Computed values

Within PBEsol, Al₄GaP₄As [Cm] is found to have a unit-cell volume of 417.3 Å³, a number of formula units Z of 2 and a volume per atom of 20.86 Å³.
nickel was studied in r2SCAN, where its cell volume V (4 atoms) equals 42.08 Å³.
Within r2SCAN, Pd₂RuSc₃Ge₃ [Amm2] is found to have a cell volume V of 302.8 Å³ and a number of atoms in the cell of 18.
Within rev-vdW-DF2, Pb5CdS4Se2 [Amm2] is found to have a unit-cell volume of 628.4 Å³, a number of formula units Z of 2 and a volume per atom of 26.18 Å³.
SmMnO3 [Pnma] was studied in r2SCAN+U, where its unit-cell volume (Z = 4) equals 236.2 Å³.
Within PBEsol, CuAuLa₂ [Pm] is found to have a volume of the conventional unit cell of 101.5 Å³ and a number of atoms in the cell of 4.
A15 Ti3Hg [Pm-3n] was studied in r2SCAN+rVV10, where its conventional cell volume equals 136.6 Å³ and its number of atoms in the cell equals 8.
Within MACE-MPA-0 (machine-learned potential), BaSi [Cmcm] is found to have a volume of the unit cell (8 atoms) of 252.9 Å³.
Zn₉Ni₄Ti₁₁ [Cmmm] was studied in r2SCAN, where its cell volume equals 702.2 Å³ and its number of atoms in the cell equals 48.
Within r2SCAN, Fe₁₉Si₁₂O₄₈ [P1̄] is found to have a unit cell volume of 858.7 Å³, a number of atoms in the cell of 79 and a volume per atom of 10.87 Å³.
Within PBEsol, GaInAu₂Y₄ [R3̄m] is found to have a conventional cell volume (hexagonal axes) of 558.1 Å³, a number of atoms in the cell of 24 and a volume per atom of 23.26 Å³.
NbVCN [R3̄m] was studied in PBEsol, where its unit cell volume (hexagonal axes, Z = 6) equals 234.1 Å³.
Within r2SCAN+D4, La5Pt2Bi5 [P-3m1] is found to have a conventional cell volume (Z = 1) of 378.0 Å³.
Within PET-MAD-S 1.6 (machine-learned potential), InSc₅N₆ [P2/m] is found to have a volume of the conventional unit cell of 138.1 Å³, a number of formula units Z of 1 and a volume per atom of 11.51 Å³.
Within PET-OMAD-S+D3(BJ) (machine-learned potential), K5LiSb2 [R-3m] is found to have a unit cell volume (hexagonal axes) of 807.9 Å³ and a number of atoms in the cell of 24.
Within PET-OMat-S (machine-learned potential), NiCoB [Fdd2] is found to have a unit cell volume of 451.1 Å³, a number of formula units Z of 16 and a volume per atom of 9.398 Å³.
Pb15NiS32 [I4] was studied in HSE06, where its unit cell volume equals 2288 Å³ and its number of formula units Z equals 2.
Cd₂Ge [Fm3̄m] was studied in HISS, where its unit cell volume (Z = 4) equals 276.9 Å³.
C16H14N4O6 [P21/c] was studied in r2SCAN+rVV10, where its conventional cell volume (80 atoms) equals 726.4 Å³ and its volume per atom equals 9.080 Å³.
Within PBEsol, MgPd2Ag [P4/mmm] is found to have a unit cell volume of 61.91 Å³, a number of formula units Z of 1 and a volume per atom of 15.48 Å³.
Within LDA, CSi3 [R3m] is found to have a cell volume V (hexagonal axes, 12 atoms) of 169.4 Å³.
BSF [P21/m] was studied in vdW-DF3-opt1, where its volume of the unit cell (6 atoms) equals 88.13 Å³.
Mg₅Ba₂Si₃ [P4mm] was studied in r2SCAN, where its cell volume equals 255.1 Å³ and its number of formula units Z equals 1.
Within HSE06, Sc₂Ca₉O₁₂ [P3̄m1] is found to have a unit-cell volume (Z = 1) of 318.6 Å³.